formula & symmetry & system & method & energy of cleavage [J/m²] \\
\hline
Hf2TiS2Se4 & C2/m & sheet, 1 layer & HSE06+D3 & 0.26 \\
lithium zinc chloride (LiZnCl₃) & C2/m, #12 & 2D form, 2 layers & HSE06+D3 & 0.17 \\
magnesium vanadium iodide (MgVI₄) & P2/m, #10 & 2D form, 2 layers & rVV10 & 0.29 \\
VSCl & C2/m & sheet, 1 layer & r2SCAN+D3(BJ) & -0.31 \\
In2Ga6Se7S & Cm & sheet, 2 layers & rVV10 & 0.33 \\
ZrICl & C2/m, #12 & 2D form, 2 layers & rVV10 & 0.36 \\
tungsten rhenium selenide (WReSe₄) & Pmmn, #59 & 2D form, 1 layer & r2SCAN+D3(BJ) & 0.47 \\
ZrSnS₃Se & Pmn2₁, #31 & 2D form, 1 layer & rVV10 & 0.35 \\
hafnium tantalum selenide (HfTa₂Se₆) & C2/m, #12 & 2D form, 2 layers & rVV10 & 0.48 \\